Computed values

Q: What does PET-OMat-S (machine-learned potential) give for V3CuAg (space group #63)?
A: The unit cell volume is 281.5 Å³, the number of atoms in the cell is 20 and the volume per atom is 14.07 Å³.